First-principles data

* Sc$_3$FePd$_2$ (P4/mmm): r2SCAN + SOC m$_{orb}$(Pd) for M ∥ c 0.000 μ_B, local orbital moment on Pd for spin quantisation along the a axis 0.005 μ_B
* YMgPd$_2$Ga$_2$ (P$\bar{3}$m1): DFT-r2SCAN resistivity × MFP, worst axis 13.7 ×10⁻¹⁶ Ω m²
* Mn$_3$(P$_2$O$_7$)$_2$ (P$\bar{1}$): r2SCAN+U single-crystal elastic constant C44 44.2 GPa, single-crystal elastic constant C55 43.6 GPa, single-crystal elastic constant C66 39.8 GPa, single-crystal elastic constant C14 14.3 GPa, single-crystal elastic constant C15 -18.5 GPa, single-crystal elastic constant C16 50.6 GPa
* InGaAlAs$_3$ (P3m1): DFT-r2SCAN unit-cell parameter a 4.110 Å, c 10.11 Å, crystal density 4.901 g/cm^3, avg. NN distance r$_{NN}$ 2.482 Å, minimum first-shell distance around In 2.579 Å, longest center-to-vertex distance in the In coordination polyhedron 2.635 Å
* Hf2Fe5AlB2 (P4/mbm): DFT-r2SCAN nearest-neighbour bond length d(Fe–B) 2.12 Å, nearest-neighbour bond length d(Hf–B) 2.49 Å, nearest-neighbour bond length d(Fe–Al) 2.54 Å
* TaMoO4 (I41md): r2SCAN+U m$_e$* (∥ ab) 0.82 m₀, electron effective mass along c 10 m₀
* interface between CuZn(110) and Ta-terminated tungsten carbide-type TaN(10$\bar{1}$2): r2SCAN+rVV10 work of separation W$_{sep}$ 3.40 J/m2, work of adhesion (limited to the metal's work of cohesion) 3.23 J/m2, contact angle θ 0 degrees, vertical distance across the interface 1.78 Å
* Ge$_{0.622}$Zn$_{0.378}$Te (R3m), chemically disordered alloy: r2SCAN+rVV10 (remark: The semilocal gap was 0.06 eV narrower at other k-points than at the end members' valleys, so the gap is too wide by about that) mixing enthalpy ΔH$_{mix}$ 5.9 meV/atom, Ω (regular solution model) 0.050 eV per shared site, crystal density 5.91 g/cm^3, relative volume deviation from Vegard's law -2.3 %
* Sr$_4$SbPO (I4mm): r2SCAN+rVV10 O c-axis RMS displacement at 298 K 0.117 Å, r.m.s. amplitude of thermal vibration of O transverse to the c-axis at T = 298 K 0.083 Å
* Ba$_2$CuO$_3$ (Immm): DFT-r2SCAN average linear coefficient of thermal expansion (CTE) at 100 K 7.5 10⁻⁶/K, average linear coefficient of thermal expansion (CTE) at 200 K 11.4 10⁻⁶/K, average linear coefficient of thermal expansion (CTE) at 300 K 12.8 10⁻⁶/K, average linear coefficient of thermal expansion (CTE) at 400 K 13.3 10⁻⁶/K, average linear coefficient of thermal expansion (CTE) at 500 K 13.6 10⁻⁶/K, average linear coefficient of thermal expansion (CTE) at 700 K 13.9 10⁻⁶/K
* plutonium trichloride (PuCl$_3$) (P6$_3$/m): r2SCAN+U formation energy relative to the convex hull 0.0 meV/atom, crystal density 5.68 g/cm^3; vs lab value: density 5.7 g/cm³ (298 K, X-ray)
* Eu$_2$GeSe$_4$ (P2$_1$): r2SCAN+rVV10 total magnetic moment per atom 2.0 μ_B/atom